At the r2SCAN meta-GGA level, Zr2Fe3Ni (R-3m) shows a net magnetic moment of 0.00 μB/formula unit.